| Compound | Space group | Method | Worst-axis ρ0λ [×10⁻¹⁶ Ω m²] |
|---|---|---|---|
| TiRu2Ge | P4/mmm, no. 123 | DFT-r2SCAN | 159 |
| ZnNi2Tb2 | Immm, no. 71 | DFT-r2SCAN | 22.0 |